| Formula | Symmetry | Theory | Remark | Excess enthalpy over a mechanical mixture of F-43m BP and F-43m GaP [meV/atom] |
|---|---|---|---|---|
| tetragonal GaBP2 | P-4m2 | PET-OMAD-S (machine-learned potential) | doubtful: the cell and its end members may not have kept one structure | 202.9 |